Calculated properties

Crystal  Symmetry  System  Theory  Result  observed
AgC2N3 (silver(I) dicyanamide)  Cmcm  -  HSE06+BSE  binding energy of the lowest direct exciton 0.680 eV; energy of the lowest bright exciton 3.727 eV; refractive index at 589 nm with excitons 2.133  -
NaCl  R3m  +3% biaxial strain in the (11-20) plane  HSE06+BSE  binding energy of the lowest direct exciton 1.401 eV; energy of the lowest bright exciton 4.764 eV; refractive index at 589 nm with excitons 1.615  unstrained NaCl (Fm-3m): exciton binding energy 0.9 eV (Frenkel exciton, gap minus lowest exciton energy); unstrained NaCl (phase not stated): refractive index 1.544 (at 530 nm, 298 K, wavelength approximate)
K2RbBiF6  R3  +3% equibiaxial strain in (11-20), other strain components zero  HSE06+BSE  binding energy of the lowest direct exciton 2.123 eV; energy of the lowest bright exciton 4.127 eV; refractive index at 589 nm with excitons 1.599  -
Zr2SiGeO8  I-4m2  +1% isotropic strain within the (110) plane  G0W0+BSE  binding energy of the lowest direct exciton 0.807 eV; energy of the lowest bright exciton 6.668 eV; refractive index at 589 nm with excitons 2.035  -
CdH2F4  Fddd  -  HSE06+BSE  binding energy of the lowest direct exciton 1.273 eV; reflectance at 589 nm 4.494 %; refractive index at 589 nm 1.538  -
C11H17NS3  P1  -  G0W0+BSE  binding energy of the lowest direct exciton 1.485 eV; refractive index at 589 nm with excitons 1.718  -
CClN  I4mm  under 2 GPa pressure  HSE06+BSE  binding energy of the lowest direct exciton 2.685 eV; energy of the lowest bright exciton 5.005 eV; onset of strong absorption (10 per μm) 4.878 eV; reflectance at 589 nm 7.223 %; refractive index at 589 nm 1.735  -
C6H3F3  C2/c  under 3 GPa pressure  HSE06+BSE  binding energy of the lowest direct exciton 2.205 eV; energy of the lowest bright exciton 4.054 eV; refractive index at 589 nm with excitons 1.811  -